1. Ca2La2Zn3 (space group R-3m): DFT (r2SCAN) mean net atomic charge of Ca from Bader analysis 1.19 e, mean net atomic charge of La from Bader analysis 1.09 e, mean net atomic charge of Zn from Bader analysis -1.52 e
2. RuCrLaP2 (space group I-4m2): DFT (r2SCAN) mean net atomic charge of La from Bader analysis 1.55 e, mean net atomic charge of Cr from Bader analysis 0.86 e, mean net atomic charge of Ru from Bader analysis -0.33 e, mean net atomic charge of P from Bader analysis -1.04 e
3. MgCo5(P2O7)4 (space group P1): r²SCAN+U mean net atomic charge of Mg from Bader analysis 1.79 e, mean net atomic charge of Co from Bader analysis 1.75 e, mean net atomic charge of P from Bader analysis 3.88 e, mean net atomic charge of O from Bader analysis -1.49 e
4. MnCoMgF6 (space group P-31c): r²SCAN+U mean net atomic charge of Mg from Bader analysis 1.79 e, mean net atomic charge of Co from Bader analysis 1.54 e, mean net atomic charge of Mn from Bader analysis 1.68 e, mean net atomic charge of F from Bader analysis -0.83 e
5. SnSc2As (space group Cmcm): DFT (r2SCAN) mean net atomic charge of Sc from Bader analysis 1.56 e, mean net atomic charge of Sn from Bader analysis -1.33 e, mean net atomic charge of As from Bader analysis -1.78 e
6. C16H12Cl2O2S (space group P-1): r²SCAN+rVV10 mean net atomic charge of C from Bader analysis 0.05 e, mean net atomic charge of H from Bader analysis 0.07 e, mean net atomic charge of O from Bader analysis -1.24 e, mean net atomic charge of S from Bader analysis 1.39 e, mean net atomic charge of Cl from Bader analysis -0.26 e
7. In4ZnSc5 (space group P4/mmm): DFT (r2SCAN) mean net atomic charge of Sc from Bader analysis 1.30 e, mean net atomic charge of Zn from Bader analysis -1.39 e, mean net atomic charge of In from Bader analysis -1.28 e
8. Sc4Rh2Ir (space group R-3m): DFT (r2SCAN) mean net atomic charge of Sc from Bader analysis 1.51 e, mean net atomic charge of Rh from Bader analysis -2.07 e, mean net atomic charge of Ir from Bader analysis -1.90 e
9. BiBa2TlO6 (space group C2/m): DFT (r2SCAN) mean net atomic charge of Tl from Bader analysis 1.65 e, mean net atomic charge of Ba from Bader analysis 1.60 e, mean net atomic charge of Bi from Bader analysis 2.55 e, mean net atomic charge of O from Bader analysis -1.23 e
10. Ba7At2Cl12 (space group P-6): r²SCAN+rVV10 mean net atomic charge of Ba from Bader analysis 1.60 e, mean net atomic charge of At from Bader analysis -0.72 e, mean net atomic charge of Cl from Bader analysis -0.81 e
11. Sr2BaS3 (space group P-3m1): r²SCAN+rVV10 mean net atomic charge of Ba from Bader analysis 1.45 e, mean net atomic charge of Sr from Bader analysis 1.53 e, mean net atomic charge of S from Bader analysis -1.50 e
12. Sn2Co2BaO7 (space group C2/m): r²SCAN+U mean net atomic charge of Ba from Bader analysis 1.59 e, mean net atomic charge of Co from Bader analysis 1.38 e, mean net atomic charge of Sn from Bader analysis 2.58 e, mean net atomic charge of O from Bader analysis -1.36 e
13. GaSeF (space group Pnnm): r²SCAN+rVV10 mean net atomic charge of Ga from Bader analysis 1.36 e, mean net atomic charge of Se from Bader analysis -0.60 e, mean net atomic charge of F from Bader analysis -0.76 e
14. CsPb2VI8 (space group P-1): r²SCAN+U+rVV10 mean net atomic charge of Cs from Bader analysis 0.84 e, mean net atomic charge of Pb from Bader analysis 1.02 e, mean net atomic charge of V from Bader analysis 1.44 e, mean net atomic charge of I from Bader analysis -0.54 e
15. InNiSc2 (space group P4/mmm): DFT (r2SCAN) mean net atomic charge of Sc from Bader analysis 1.43 e, mean net atomic charge of Ni from Bader analysis -1.69 e, mean net atomic charge of In from Bader analysis -1.17 e
16. RuBa2O2Se2 (space group C2/m): DFT (r2SCAN) mean net atomic charge of Ba from Bader analysis 1.51 e, mean net atomic charge of Ru from Bader analysis 1.20 e, mean net atomic charge of O from Bader analysis -1.20 e, mean net atomic charge of Se from Bader analysis -0.91 e
17. C11H9BrN4S (space group Pc): r²SCAN+rVV10 mean net atomic charge of C from Bader analysis 0.21 e, mean net atomic charge of H from Bader analysis 0.08 e, mean net atomic charge of N from Bader analysis -0.81 e, mean net atomic charge of S from Bader analysis 0.27 e, mean net atomic charge of Br from Bader analysis -0.10 e
18. Al2Pd9Hf (space group P4/mmm): DFT (r2SCAN) mean net atomic charge of Hf from Bader analysis 1.86 e, mean net atomic charge of Pd from Bader analysis -0.58 e, mean net atomic charge of Al from Bader analysis 1.67 e
19. Zr3MgSc6 (space group P21/m): DFT (r2SCAN) mean net atomic charge of Sc from Bader analysis 0.86 e, mean net atomic charge of Mg from Bader analysis -0.32 e, mean net atomic charge of Zr from Bader analysis -1.61 e
20. Ga5Co10Mn4Ti (space group R-3m): DFT (r2SCAN) mean net atomic charge of Ti from Bader analysis 1.37 e, mean net atomic charge of Mn from Bader analysis 0.54 e, mean net atomic charge of Co from Bader analysis -0.43 e, mean net atomic charge of Ga from Bader analysis 0.16 e
21. GaFeLa2O6 (space group P21/c): r²SCAN+U mean net atomic charge of La from Bader analysis 2.16 e, mean net atomic charge of Fe from Bader analysis 1.91 e, mean net atomic charge of Ga from Bader analysis 1.99 e, mean net atomic charge of O from Bader analysis -1.37 e
22. Mn3SrRb4F12 (space group Im-3m): r²SCAN+U mean net atomic charge of Rb from Bader analysis 0.91 e, mean net atomic charge of Sr from Bader analysis 1.68 e, mean net atomic charge of Mn from Bader analysis 1.64 e, mean net atomic charge of F from Bader analysis -0.85 e
23. HgPa (space group P-6m2): DFT (r2SCAN) mean net atomic charge of Pa from Bader analysis 0.55 e, mean net atomic charge of Hg from Bader analysis -0.55 e
24. CuNiCa2 (space group P21/m): DFT (r2SCAN) mean net atomic charge of Ca from Bader analysis 1.29 e, mean net atomic charge of Ni from Bader analysis -1.39 e, mean net atomic charge of Cu from Bader analysis -1.19 e
25. TlRbTeCl6 (space group P-31c): r²SCAN+rVV10 mean net atomic charge of Rb from Bader analysis 0.88 e, mean net atomic charge of Tl from Bader analysis 0.79 e, mean net atomic charge of Te from Bader analysis 1.85 e, mean net atomic charge of Cl from Bader analysis -0.59 e
26. Rh6Mg5La (space group Cmmm): DFT (r2SCAN) mean net atomic charge of La from Bader analysis 1.10 e, mean net atomic charge of Mg from Bader analysis 1.58 e, mean net atomic charge of Rh from Bader analysis -1.50 e
27. BiVTi (space group I4/mmm): r²SCAN+rVV10 mean net atomic charge of Ti from Bader analysis 0.78 e, mean net atomic charge of V from Bader analysis -0.17 e, mean net atomic charge of Bi from Bader analysis -0.61 e
28. CePbCs2Se4 (space group P2/m): r²SCAN+rVV10 mean net atomic charge of Cs from Bader analysis 0.77 e, mean net atomic charge of Pb from Bader analysis 0.96 e, mean net atomic charge of Ce from Bader analysis 1.86 e, mean net atomic charge of Se from Bader analysis -1.09 e
29. Nd(NH2SO3)3·2H2O (space group P-1): r²SCAN+rVV10 mean net atomic charge of Nd from Bader analysis 2.42 e, mean net atomic charge of N from Bader analysis -1.38 e, mean net atomic charge of H from Bader analysis 0.54 e, mean net atomic charge of S from Bader analysis 3.91 e, mean net atomic charge of O from Bader analysis -1.40 e
30. TlPbO5As (space group C2/c): DFT (r2SCAN) mean net atomic charge of Tl from Bader analysis 1.70 e, mean net atomic charge of Pb from Bader analysis 1.51 e, mean net atomic charge of As from Bader analysis 2.78 e, mean net atomic charge of O from Bader analysis -1.20 e
31. PtRhFe2 (space group Cmmm): DFT (r2SCAN) mean net atomic charge of Fe from Bader analysis 0.75 e, mean net atomic charge of Rh from Bader analysis -0.57 e, mean net atomic charge of Pt from Bader analysis -0.92 e
32. Ac2AsH2Cl (space group P-3m1): DFT (r2SCAN) mean net atomic charge of Ac from Bader analysis 1.97 e, mean net atomic charge of As from Bader analysis -1.72 e, mean net atomic charge of H from Bader analysis -0.69 e, mean net atomic charge of Cl from Bader analysis -0.84 e